DFT results

## PtCuAl4 [P4/mmm]
r2SCAN results
unit-cell volume (6 atoms): 98.70 Å³

## K4ZnP2 [R-3m]
CHGNet 0.3.0 (machine-learned potential) results
unit-cell volume (hexagonal axes): 709.8 Å³
number of formula units Z: 3

## WSnO4 [Pnna]
PBEsol results
unit-cell volume (Z = 4): 326.4 Å³

## FeCo5 [Cmmm]
r2SCAN results
unit-cell volume (Z = 2): 131.4 Å³